Computed values

| formula | symmetry | theory | remark | magnetic moment per formula unit [μB] |
|---|---|---|---|---|
| CaHI (calcium hydride iodide) | P4/nmm, no. 129 | r²SCAN+rVV10 | - | 0.00 |
| AgGdS₂ | I4₁md, no. 109 | DFT-HSE06 | other calculations of this phase find no net moment | 7.0 |
| PaTh₃O₈ | Cmmm, no. 65 | r²SCANh | - | 0.00 |
| MnNi6Cu | P4/mmm | HSE12 | another spin order may be lower | 8.87 |